First-principles data

Crystal & Space group & System & Functional & Remark & Energy difference E − E(ferromagnetic start) [meV per Fe atom] \\
\hline
V3Ru2Fe2 & C2/m, #12 & 120° spin-spiral state & rVV10 & doubtful & 89.20 \\